Simulation summary

* melt-quenched amorphous Si0.65Al0.18B0.17O0.498N0.885: r²SCAN+rVV10 (remark: a learned potential made the glass) longitudinal sound speed cL 9.04 km/s, transverse sound velocity 5.19 km/s
* LaPtGaN (space group P4/nmm): r2SCAN meta-GGA bulk modulus K 136 GPa
* PF5 (space group P63/mmc, #194), under an applied pressure of 1 GPa: rVV10 lowest q = 0 optical phonon frequency ν_opt (minus sign if imaginary) 40.83 cm^-1
* Y2Fe3Si5 (space group Ibam, #72): r2SCAN meta-GGA mean net atomic charge of Y from Bader analysis 1.66 e, mean net atomic charge of Fe from Bader analysis -0.40 e, mean net atomic charge of Si from Bader analysis -0.42 e
* Y5Zn2Sb (space group I4/mcm, #140): r2SCAN meta-GGA formation energy from the elements -0.6 eV per atom
* Sc2Fe3Si (space group R-3m, #166): r2SCAN meta-GGA average volume of scandium atoms by Bader partitioning 10.9 Å^3, average volume of iron atoms by Bader partitioning 15.7 Å^3, average volume of silicon atoms by Bader partitioning 18.2 Å^3
* Zn7In6 (space group R-3m): r2SCAN meta-GGA CIELAB lightness 93, color coordinate a* 0.00, colour coordinate b* -1, metric chroma C*ab 1
* Cu2MnAlSe4 (space group I-42m): r²SCAN with spin–orbit coupling m_orb(Cu) for M ∥ c 0.009 μ_B, orbital magnetic moment of copper with spins along the a axis 0.013 μ_B
* LiCaSi2 (space group Pnma): r2SCAN meta-GGA electric field gradient (EFG) Vzz at lithium nuclei 0.07 ×10²¹ V/m², η of the EFG at Li 0.83, Li NQCC (absolute value) 0.067 MHz, Li NQR frequency ν_NQR (highest line) 0.037 MHz, electric field gradient (EFG) Vzz at calcium nuclei 1.78 ×10²¹ V/m², η of the EFG at Ca 0.95
* Cs6K6Ge8Ta6Si4O45 (space group C2, #5): r2SCAN meta-GGA formation energy from the elements -2.5 eV per atom
* LiErF4 (space group I41/a, #88): r2SCAN meta-GGA average volume of lithium atoms by Bader partitioning 3.0 Å^3, average volume of erbium atoms by Bader partitioning 11.7 Å^3, average volume of fluorine atoms by Bader partitioning 13.6 Å^3
* HfTiW4 (space group F-43m, #216), (110)-oriented surface: DFT (PBEsol) surface energy per unit area 3.3 J m-2
* NaI(110) [Fm-3m]/KNdTe2(10-14) [R-3m] interface: r²SCAN+rVV10 interfacial work of separation 0.368 J m-2, shortest film–substrate distance 3.12 Å, interface dipole potential step ΔV -0.0923 eV
* BiAlSe2 (space group R-3m, #166): r²SCAN+rVV10 mean net atomic charge of Bi from Bader analysis 0.42 e, mean net atomic charge of Al from Bader analysis 2.25 e, mean net atomic charge of Se from Bader analysis -1.34 e
* Ni4Cu3In3 (space group P2/m, #10): HISS calculated electronic band gap 0.0 eV
* MnAu3, slab model of the (0001) surface, ~9 Å thick, outermost Au replaced by Pt: r2SCAN meta-GGA (remark: doubtful) DOS near EF (about ±0.2 eV) 0.396 states/eV per atom, spin polarization P close to the Fermi level 6.78 %
* La2VAlO6 (space group P4/mmm, #123): DFT (PBEsol) transverse wave speed cT in a polycrystalline solid 4.065 km/s, elastic-constant Debye temperature TD 603.1 K
* C12H12Br2CdN2O2 (space group P-1, #2), hydrogen vacancy (V_H), 2i Wyckoff site with reduced coordinates (0.39, 0.61, 0.15): r²SCAN+rVV10 with HSE06 band edges E_ZPL (electron capture, initial charge +1) 2.05 eV, reorganization energy for electron capture by the q = +1 defect 0.34 eV, mean phonon energy Eph for capture of an electron by the +1 charge state 101 meV, classical barrier for electron capture by multiphonon emission at a center of charge +1 2.20 eV, peak emission energy Eem for electron capture at charge +1 (if radiative) 1.72 eV, photoluminescence linewidth at 300 K for recombination of a conduction-band electron with the defect in charge state +1 0.44 eV
* CdV2O6 (space group C2/m, #12), hole transport: r²SCAN with spin–orbit coupling Seebeck coefficient at 900 K and a carrier concentration of 1e+18 cm⁻³ 878 uV/K, Seebeck coefficient at 900 K and a carrier concentration of 1e+19 cm⁻³ 680 uV/K, Seebeck coefficient at 900 K and a carrier concentration of 1e+20 cm⁻³ 482 uV/K, Seebeck coefficient at 900 K and a carrier concentration of 1e+21 cm⁻³ 283 uV/K
* InPbIO6 (space group P312, #149): DFT (PBEsol) elastic constant C13 55.88 GPa, elastic constant C33 92.83 GPa, elastic constant C44 37.08 GPa, Poisson's ratio νH in the Hill approximation 0.325, longitudinal acoustic velocity (polycrystalline average) 4.551 km/s, transverse wave speed cT in a polycrystalline solid 2.315 km/s
* melt-quenched amorphous La18.18Si18.18O63.64 (at.%), carbon interstitial defect (C_i), averaged over sites, EF = E_VBM, μC = E(graphite) per atom: r2SCAN meta-GGA (remark: the same calculation in HSE06 failed its lab check; a learned potential made the glass) formation energy in charge state +4 -4.11 eV, formation energy in charge state +3 -1.59 eV, formation energy in charge state +2 -1.06 eV, formation energy in charge state +1 1.76 eV, formation energy in charge state 0 4.40 eV, formation energy in charge state -1 7.09 eV
* monoclinic Nb6C5 (space group C2/m, #12), C_Nb–Nb_C double antisite, charge: 0: r2SCAN meta-GGA (remark: ends as another defect, in which an exchanged atom lies far from the site that it was given) formation energy of a close antisite pair 13.25 eV
* V3WSe8 (space group Cm, #8): r²SCAN+U+rVV10 and PBEsol+U maximum longitudinal piezoelectric modulus e 0.84 C/m2, piezoelectric coefficient d33 maximized over crystal orientation 6.5 pC/N, highest shear-mode piezoelectric charge coefficient 12.2 pC/N, absolute value of the hydrostatic piezoelectric charge coefficient 5.6 pC/N, max. longitudinal piezo voltage constant g 36.7 mV m/N, maximum thickness-mode electromechanical coupling coefficient k_t² 1.6 %
* HfAu6Zn (space group C2/m, #12): r2SCAN meta-GGA Drude plasma frequency 4.33 eV, rms electron group velocity at EF 6.46 ×10⁵ m/s, ρ·λ 18.2 ×10⁻¹⁶ Ω m², plasma frequency along the direction where it is lowest 3.38 eV, ħω_p (max) 5.04 eV, product of bulk resistivity and mean free path (ρ0λ) along the optimal axis 13.6 ×10⁻¹⁶ Ω m²